Computed values

Compound, Space group, System, Functional, Remark, Result
Sc2AuIn, P4/mmm, H_i center, r²SCAN, -, E_bind (single H interstitial) 0.05 eV; change in cell volume induced by one extra hydrogen atom 1.3 Å^3; change in total cell magnetisation on addition of one hydrogen atom 0.00 Bohr magnetons
Co2GeO4 (cobalt orthogermanate), R-3m, -, r²SCAN+U, -, average on-site force constant of Co 191 N/m; average on-site force constant of Ge 506 N/m; average on-site force constant of O 228 N/m
HfAl4C4, P-3m1, for T = 300 K, r²SCAN, "metallic, and in good metals electrons carry most of the heat; the lattice part leaves out scattering by electrons, so may be too high", κel at 300 K from the Wiedemann–Franz relation 6.7 W/m-K; phononic part of the thermal conductivity 17 W/m-K; isotopically pure lattice thermal conductivity 17 W/m-K; phonon thermal conductivity for a grain size of 100 nm 12 W/m-K; lattice thermal diffusivity 7.1 mm²/s; volumetric specific heat at constant volume 2.41 MJ/(m³ K); heat-capacity-weighted anharmonic phonon linewidth as a percentage of frequency 0.95
LaNi4Ga6, P-6m2, -, r²SCAN, -, "plasma frequency ωp 4.59 eV; RMS Fermi velocity 4.86 ×10⁵ m/s; electrical resistivity times electron MFP 12.7 ×10⁻¹⁶ Ω m²; ωp,min 3.73 eV; largest intraband plasma frequency 5.94 eV; resistivity × MFP along the best axis 7.82 ×10⁻¹⁶ Ω m²"
a-La39.2Zr4.4O34.4N22, -, -, r²SCAN with HSE06's shift, a learned potential made the glass, theoretical optical gap E_opt from Tauc extrapolation 2.86 eV; index of refraction (n) for 633 nm light 2.401
Pd2PtCu(100), Cmmm, -, r²SCAN, -, surface energy σ 1.90 J m⁻²
Ca2MgRhO6, C2/m, -, r²SCAN, -, electron band mass 0.86 mₑ
CdHPO3 (cadmium phosphite), R-3, -, r²SCAN, -, theoretical band gap 4.17 eV
Cs2LiRuCl6, P-3m1, -, r²SCAN+rVV10 shifted to the HSE06 gap, -, RI (long-wavelength limit) 1.83; electronic contribution to the dielectric constant 3.35; optical constant n at 589 nm 1.91; birefringence Δn at long wavelengths 0.023; birefringence value (Δn) at λ = 589 nm 0.087; direct absorption onset at α = 1 μm⁻¹ 2.22 eV
Zr5CuSn3, P63/mcm, -, r²SCAN, -, "root mean square atomic displacement (Zr, ∥ c, 298 K) 0.080 angstrom; u_rms,⊥c(Zr, 298 K) 0.080 angstrom; root mean square atomic displacement (Cu, ∥ c, 298 K) 0.161 angstrom; u_rms,⊥c(Cu, 298 K) 0.105 angstrom; root mean square atomic displacement (Sn, ∥ c, 298 K) 0.083 angstrom; u_rms,⊥c(Sn, 298 K) 0.075 angstrom"
Al3NPAs, P3m1, -, GGA-PBEsol, -, elastic stiffness c44 37.29 GPa; Voigt-Reuss-Hill Poisson ratio ν_VRH 0.322; empirically estimated Vickers hardness 5.762 GPa; aggregate compressional wave velocity VP 6.777 km s⁻¹; isotropic aggregate VS 3.472 km s⁻¹; Debye temperature ΘD from the average sound velocity 445.5 K
ordered Na0.5Li0.5Te3, P3m1, -, r²SCAN+rVV10, -, magnetic moment 0.00 μB per atom
YNi4Ga6, P-6m2, "neutral Ga vacancy (12-fold site), 33-atom cell, from the pure elements", r²SCAN+rVV10, -, energy of formation 1.96 eV
Co3Ni2, R-3m, -, r²SCAN, -, shortest Co–Co distance 2.47 angstrom; shortest Ni–Ni distance 2.47 angstrom
Sc4NiAl, F-43m, -, r²SCAN, -, electric field gradient Vzz at Ni 7.10 ×10²¹ V/m²; electric field gradient asymmetry η at the nickel nucleus 0.00; Ni quadrupolar coupling constant CQ (absolute value) 27.8 MHz; highest-frequency Ni NQR line 13.9 MHz; electric field gradient Vzz at Al 1.18 ×10²¹ V/m²; electric field gradient asymmetry η at the aluminum nucleus 0.00
NaNb2WO8, P-1, -, r²SCAN+U, -, energy above hull (E_hull) 59 meV per atom; mass per unit volume 6.05 g cm⁻³
C14H28Cu2O20, P-1, -, r²SCAN+rVV10, -, m*_DOS (electrons) 6.0 mₑ; effective density of states for electrons at T = 300 K 3.6e+20 cm^-3; separation between the lowest conduction band and the next one of the same spin 0.03 eV; spin splitting between the conduction band edges 1.24 eV; effective mass of holes 7.3 mₑ; density-of-states mass md* for holes 7.2 mₑ
CaAg2Sb2, Cmcm, -, r²SCAN, -, DOS(EF) 0.37 per eV per atom
MgSn(BO3)2, R-3, Li_Mg center, r²SCAN with HSE06 band edges, further charges may be stable, "E_ZPL (electron capture, initial charge 0) 4.37 eV; Franck-Condon shift dFC for capture of an electron by a center of charge 0 1.21 eV; mean energy of the phonons coupled to electron capture by a center of charge 0 94 meV; lower bound on the electron–phonon coupling strength (Huang–Rhys S) for electron capture at defect charge 0 12.9; classical barrier for nonradiative electron capture in the 0 charge state 2.06 eV; photoluminescence peak energy for radiative recombination of a conduction-band electron with the defect in charge state 0 3.16 eV"
double perovskite LiSm2OsO6, -, -, r²SCAN, -, atomic volume 11.9 Å³ per atom
Al0.4375In0.5625As/InP heterostructure (substrate: InP(110)), -, -, HSE06 + spin-orbit coupling, -, conduction-band edge of InP above that of Al0.4375In0.5625As -0.157 eV; valence-band edge of Al0.4375In0.5625As above that of InP 0.242 eV; theoretical band gap of Al0.4375In0.5625As 1.299 eV; theoretical band gap of InP 1.384 eV
CrNiAl2, P4/mmm, -, r²SCAN, -, optical absorption per unit volume of a small spherical particle in water between 400 and 700 nm 14 μm²/μm³; optical absorption per unit volume of a small spherical particle in water between 700 and 1350 nm 5.2 μm²/μm³
Mg2Al2S3Te2, P-3m1, -, MACE-MPA-0+D3(BJ) (machine-learned potential), -, frequency of the lowest Γ-point optical mode (negative values denote imaginary frequencies) 31.85 cm-1
CaCu, Pnma, -, r²SCAN, -, "plasma frequency ωp 4.56 eV; RMS Fermi velocity 6.28 ×10⁵ m/s; electrical resistivity times electron MFP 15.5 ×10⁻¹⁶ Ω m²; ωp,min 3.65 eV; largest intraband plasma frequency 5.24 eV; resistivity × MFP along the best axis 11.9 ×10⁻¹⁶ Ω m²"
CoGaAl2, P42/mnm, -, r²SCAN+rVV10, -, ΔEf -0.30 eV/atom
CaAl2Si2O8 (CAS2), P-3, -, MS2, -, theoretical lowest direct band-gap energy E_dir 5.396 eV
VPd2Ag, P4/mmm, -, MS1, -, N(E) within ~0.2 eV of EF 0.865 states/eV per atom; Fermi velocity averaged over the Fermi surface 3.586 10⁵ m/s
Ba2GeO4 (barium orthogermanate), Ama2, keeping the Sr2GeO4 lattice, PBE0, -, theoretical band gap 6.38 eV
In4GaScN6, Pmm2, -, MACE-MPA-0 (machine-learned potential), -, atomic volume 15.1 Å³ per atom
MgInBi, F-43m, -, r²SCAN+rVV10, -, real part ε1 of the complex permittivity for 633 nm light -24; ε2 at 633 nm 18
ordered Mg0.75Hg0.25Te, P-43m, -, Boltzmann equation in the hybrid HSE06, -, "coherence (tunnelling) conductivity normalised to total κL at 300 K (HSE06 + BTE) 2.88 %; HSE06 Boltzmann-transport lattice thermal conductivity anisotropy (highest/lowest direction) at 300 K 1.00; smallest principal value of the HSE06 BTE lattice thermal conductivity tensor at 300 K 3.01 W/m-K; HSE06-BTE average phonon linewidth normalized by frequency at 300 K 1.59 %; HSE06 lattice thermal conductivity κ_lat at 300 K, averaged over x, y and z 3.01 W/m-K"
V2CrRu, P4/mmm, -, r²SCAN, -, Cr quadrupolar coupling constant CQ (absolute value) 5.77 MHz; highest-frequency Cr NQR line 2.88 MHz; electric field gradient Vzz at Ru 4.15 ×10²¹ V/m²; electric field gradient asymmetry η at the ruthenium nucleus 0.00; Ru quadrupolar coupling constant CQ (absolute value) 46.2 MHz; highest-frequency Ru NQR line 13.8 MHz